Crystal  Space group  Case  observed  Theory  Remark  Result
Sr3GaO  Pm-3m  -  -  HSE06  -  frequency of the lowest Γ-point optical mode (negative values denote imaginary frequencies) 78.25 cm⁻¹
Nb1 O4 Sc1  Cmc21  +2.4% (001) biaxial strain  -  PET-MAD-S 1.6 (machine-learned potential)  -  frequency of the lowest Γ-point optical mode (negative values denote imaginary frequencies) -57.23 cm⁻¹
As1 Cu2  P4/nmm  -  -  MACE-MPA-0 (machine-learned potential)  -  frequency of the lowest Γ-point optical mode (negative values denote imaginary frequencies) 63.13 cm⁻¹
Al3 Ge1 Ru4  P4/mmm  in the unit cell of Fe4Al3Ge  -  PBEsol  -  frequency of the lowest Γ-point optical mode (negative values denote imaginary frequencies) 117.2 cm⁻¹
Ga1 Ge1 W4  P4/mmm  -  -  MACE-MPA-0 (machine-learned potential)  -  frequency of the lowest Γ-point optical mode (negative values denote imaginary frequencies) 74.60 cm⁻¹
V1 W2  P-3m1  -  -  PET-OMat-S (machine-learned potential)  -  frequency of the lowest Γ-point optical mode (negative values denote imaginary frequencies) 156.6 cm⁻¹
Cd1 Hg1 Mg2 Se4  Pm  +1.5% (100) biaxial strain, out-of-plane dimension fixed  -  PBEsol  -  frequency of the lowest Γ-point optical mode (negative values denote imaginary frequencies) 23.22 cm⁻¹
Ag1 Cu4 Nb1  F-43m  -  -  PBEsol  -  frequency of the lowest Γ-point optical mode (negative values denote imaginary frequencies) 102.7 cm⁻¹
trigonal BaSi2  P-3m1  -1.2% axial strain in the [0001] direction  -  r²SCAN  -  frequency of the lowest Γ-point optical mode (negative values denote imaginary frequencies) 141.7 cm⁻¹
Ag1 Al4 Ge2 Y1  R-3m  -  -  SevenNet-0 (machine-learned potential)  -  frequency of the lowest Γ-point optical mode (negative values denote imaginary frequencies) 26.53 cm⁻¹
C1 N2 Ti6 Zr3  C2/m  -  -  PBEsol  -  frequency of the lowest Γ-point optical mode (negative values denote imaginary frequencies) 117.9 cm⁻¹
B1 P1  P42/mnm  -  -  PET-OMat-S (machine-learned potential)  -  frequency of the lowest Γ-point optical mode (negative values denote imaginary frequencies) 95.74 cm⁻¹
Ag2InSnSb2  R3m  -2.25% uniaxial strain along [0001]  -  r²SCAN  -  frequency of the lowest Γ-point optical mode (negative values denote imaginary frequencies) 32.95 cm⁻¹
Ba1 Co1 O6 Si1  P312  in the unit cell of BaIrSiO6  -  PBEsol  -  frequency of the lowest Γ-point optical mode (negative values denote imaginary frequencies) 77.70 cm⁻¹
B4 N1 P3  Imm2  +2% (010) biaxial strain  -  r2SCAN+rVV10  -  frequency of the lowest Γ-point optical mode (negative values denote imaginary frequencies) 84.99 cm⁻¹
α-B  R-3m  -  B (phase not stated): thermal conductivity 27 W/(m K) (300 K); B (β, R-3m): thermal conductivity 0.27 W/(cm K) (single crystal, 290 K, averaged over crystal directions); B (β-rhombohedral, R-3m): thermal conductivity 0.276 W/(cm K) (polycrystal, 300 K, recommended value, high purity)  PBEsol  -  frequency of the lowest Γ-point optical mode (negative values denote imaginary frequencies) 489.1 cm⁻¹; isotropic average of the lattice thermal conductivity tensor at 300 K 114.3 W m⁻¹ K⁻¹; lattice thermal conductivity perpendicular to the c axis at 300 K 89.69 W m⁻¹ K⁻¹; lattice contribution to the c-axis thermal conductivity at 300 K 163.5 W m⁻¹ K⁻¹; κl,avg (300 K, no isotope scattering) 133.2 W m⁻¹ K⁻¹
Pb1 Ra1 Se2  R-3m  -  -  PBEsol  -  frequency of the lowest Γ-point optical mode (negative values denote imaginary frequencies) 40.41 cm⁻¹; ⟨ε∞⟩ 8.822; orientationally averaged refractive index in the long-wavelength limit 2.970
Al2NP  Pmc21  -  -  r²SCAN  -  frequency of the lowest Γ-point optical mode (negative values denote imaginary frequencies) 148.3 cm⁻¹; isotropic average of the lattice thermal conductivity tensor at 300 K 62.22 W m⁻¹ K⁻¹; κl,avg (300 K, no isotope scattering) 62.23 W m⁻¹ K⁻¹
Cd1 In2 O6 Si1  R3  -  -  MACE-MPA-0 (machine-learned potential)  -  frequency of the lowest Γ-point optical mode (negative values denote imaginary frequencies) 95.49 cm⁻¹
Cd1 Pd2 Y1  P63/mmc  under 9 GPa pressure  -  r²SCAN  -  frequency of the lowest Γ-point optical mode (negative values denote imaginary frequencies) 61.58 cm⁻¹
B4AlPSb4  R3m  -  -  r²SCAN  -  frequency of the lowest Γ-point optical mode (negative values denote imaginary frequencies) 44.66 cm⁻¹
Hf1 Pd2 Ti1 W2  Imm2  +1.5% axial strain in the [010] direction  -  r²SCAN  -  frequency of the lowest Γ-point optical mode (negative values denote imaginary frequencies) -36.05 cm⁻¹
Hf1 S10 Ti4  C2/m  +1.6% (001) biaxial strain, out-of-plane dimension fixed  -  rVV10  -  frequency of the lowest Γ-point optical mode (negative values denote imaginary frequencies) -89.47 cm⁻¹
Al4 Ga2 La1 Zn1  P4/mmm  -  -  PET-MAD-S 1.6 (machine-learned potential)  -  frequency of the lowest Γ-point optical mode (negative values denote imaginary frequencies) 61.54 cm⁻¹
Fe3Al2Sn  P-3m1  -  -  r²SCAN  doubtful  frequency of the lowest Γ-point optical mode (negative values denote imaginary frequencies) 21.30 cm⁻¹
Hg1 Pb5 Se4 Te2  P-6m2  -  -  PBEsol  -  frequency of the lowest Γ-point optical mode (negative values denote imaginary frequencies) 11.78 cm⁻¹
Ba1 Pd1 Zn2  R-3m  -  -  PBEsol  -  frequency of the lowest Γ-point optical mode (negative values denote imaginary frequencies) 52.76 cm⁻¹; basal-plane resistivity due to electron-phonon scattering at 300 K 24.59 uOhm cm; phonon-limited resistivity along the c axis at 300 K 90.28 uOhm cm; electron-phonon coupling strength λ 0.621; electronic mean free path ℓ at 300 K 4.724 nm
Al4 Cr3 Fe1  P4/mmm  -  -  HSE06  not the ground state; doubtful  frequency of the lowest Γ-point optical mode (negative values denote imaginary frequencies) 119.3 cm⁻¹
In1 Y5  P4/mmm  -  -  PBEsol  -  frequency of the lowest Γ-point optical mode (negative values denote imaginary frequencies) 60.78 cm⁻¹
CrRh4  I4/m  +0.5% uniaxial strain along [100]  -  r²SCAN  -  frequency of the lowest Γ-point optical mode (negative values denote imaginary frequencies) 161.9 cm⁻¹
Br1 Cl3 Fr6 H2  Cm  +3% (100) biaxial strain, out-of-plane dimension fixed  -  PBEsol  -  frequency of the lowest Γ-point optical mode (negative values denote imaginary frequencies) 21.44 cm⁻¹; ⟨ε∞⟩ 2.803; orientationally averaged refractive index in the long-wavelength limit 1.674
Ag1 Ga1 Sc1 Sn1  Pmmm  -  -  HSE06  -  frequency of the lowest Γ-point optical mode (negative values denote imaginary frequencies) 63.36 cm⁻¹